SmBi3O6 in #146 | full matrix elements in PBEsol, on HSE06's bands | electron mobility from full matrix elements 16 cm²/(V s)